Computed values

- Ti$_6$Cu$_2$RuZn$_3$ (space group Cmmm, #65): PET-OMat-S (machine-learned potential) volume of the conventional unit cell 362.0 Å³, number of formula units Z 2
- A15 Nb$_3$Au: DFT (LDA) volume of the conventional unit cell (Z = 2) 137.7 Å³
- BaSrHf2O6 (space group R3, rhombohedral): TPSSh volume of the conventional unit cell (hexagonal axes) 462.0 Å³, number of formula units Z 3
- InGaO$_3$ (space group R32, #155): PBEsol+D3(BJ) volume of the conventional unit cell (hexagonal axes, 30 atoms) 330.4 Å³, volume per atom 11.01 Å³